Calculated properties

| Crystal | Symmetry | System | Theory | Result |
|---|---|---|---|---|
| SnRhBa | P2<sub>1</sub>/c, No. 14 | - | ab initio molecular dynamics (r2SCAN, at a learned potential's melting point) | latent heat of fusion (AIMD) 57.9 kJ/mol; (V<sub>liquid</sub> − V<sub>solid</sub>)/V<sub>solid</sub> at T<sub>m</sub> 2.7 %; volume of the solid at the calculated melting point from ab initio molecular dynamics 30.65 Å3/atom; AIMD liquid density at the calculated melting point 6.31 g cm⁻³; atom-averaged self-diffusivity of the melt at the predicted melting point from first-principles molecular dynamics 0.6 10⁻⁵ cm²/s; N(E<sub>F</sub>) of the liquid at the calculated T<sub>m</sub> (AIMD) 0.64 per eV and atom |
| GaIn<sub>3</sub>Zr<sub>5</sub> | P6<sub>3</sub>/mcm, No. 193 | - | ab initio molecular dynamics (r2SCAN, at a learned potential's melting point) | latent heat of fusion (AIMD) 237.6 kJ/mol; (V<sub>liquid</sub> − V<sub>solid</sub>)/V<sub>solid</sub> at T<sub>m</sub> 4.6 %; volume of the solid at the calculated melting point from ab initio molecular dynamics 23.00 Å3/atom; AIMD liquid density at the calculated melting point 6.68 g cm⁻³; atom-averaged self-diffusivity of the melt at the predicted melting point from first-principles molecular dynamics 0.8 10⁻⁵ cm²/s; N(E<sub>F</sub>) of the liquid at the calculated T<sub>m</sub> (AIMD) 0.90 per eV and atom |
| NiCa<sub>3</sub>Ge<sub>3</sub> | C2/m, No. 12 | - | ab initio molecular dynamics (r2SCAN, at a learned potential's melting point) | latent heat of fusion (AIMD) 144.2 kJ/mol; (V<sub>liquid</sub> − V<sub>solid</sub>)/V<sub>solid</sub> at T<sub>m</sub> 10.1 %; volume of the solid at the calculated melting point from ab initio molecular dynamics 23.27 Å3/atom; AIMD liquid density at the calculated melting point 3.67 g cm⁻³; atom-averaged self-diffusivity of the melt at the predicted melting point from first-principles molecular dynamics 1.2 10⁻⁵ cm²/s; N(E<sub>F</sub>) of the liquid at the calculated T<sub>m</sub> (AIMD) 0.49 per eV and atom |
| Bi<sub>6</sub>Rh<sub>7</sub>Ca<sub>4</sub> | Im-3m, No. 229 | - | ab initio molecular dynamics (r2SCAN, at a learned potential's melting point) | latent heat of fusion (AIMD) 420 kJ/mol; (V<sub>liquid</sub> − V<sub>solid</sub>)/V<sub>solid</sub> at T<sub>m</sub> 12.9 %; volume of the solid at the calculated melting point from ab initio molecular dynamics 22.35 Å3/atom; AIMD liquid density at the calculated melting point 8.26 g cm⁻³; N(E<sub>F</sub>) of the liquid at the calculated T<sub>m</sub> (AIMD) 0.71 per eV and atom |
| 3R-CaSi2 | R-3m | temperature: melting, phases: both | ab initio molecular dynamics (r2SCAN+rVV10, at a learned potential's melting point) | latent heat of fusion (AIMD) 76.5 kJ/mol; (V<sub>liquid</sub> − V<sub>solid</sub>)/V<sub>solid</sub> at T<sub>m</sub> 3.0 %; AIMD liquid density at the calculated melting point 2.23 g cm⁻³; atom-averaged self-diffusivity of the melt at the predicted melting point from first-principles molecular dynamics 2.0 10⁻⁵ cm²/s; N(E<sub>F</sub>) of the liquid at the calculated T<sub>m</sub> (AIMD) 0.36 per eV and atom; volume of the solid at the calculated melting point from ab initio molecular dynamics 23.23 Å3/atom |
| Ni<sub>4</sub>La<sub>3</sub>Si<sub>4</sub> | Immm, No. 71 | - | ab initio molecular dynamics (r2SCAN, at a learned potential's melting point) | latent heat of fusion (AIMD) 285 kJ/mol; (V<sub>liquid</sub> − V<sub>solid</sub>)/V<sub>solid</sub> at T<sub>m</sub> 5.9 %; volume of the solid at the calculated melting point from ab initio molecular dynamics 19.56 Å3/atom; AIMD liquid density at the calculated melting point 5.57 g cm⁻³; atom-averaged self-diffusivity of the melt at the predicted melting point from first-principles molecular dynamics 2.2 10⁻⁵ cm²/s; N(E<sub>F</sub>) of the liquid at the calculated T<sub>m</sub> (AIMD) 0.61 per eV and atom |